Computed values

We ran DFT (r2SCAN) on an Al2 Nb1 Ti1(111) slab (#65) and found that its surface energy is 2.1 J m⁻². When In1 O4 Sb1 (#65) is calculated with DFT (r2SCAN), the 5p orbital population per Sb atom (occupied states) is 1.1, the antimony 5p band centre (filled states only, valence band top at zero) is -4.63 eV, the 2p orbital population per O atom (occupied states) is 5.0 and the oxygen 2p band centre (filled states only, valence band top at zero) is -2.42 eV.